Computed values

| Compound | Symmetry | Functional | Result |
|---|---|---|---|
| LuIBr | P21/m | rev-vdW-DF2 | N(E) within ~0.2 eV of E_F 0.663 states/eV per atom |
| Na4CeTb3S8 | R-3m | DFT (r2SCAN) | formation energy per atom -2.13 eV atom⁻¹ |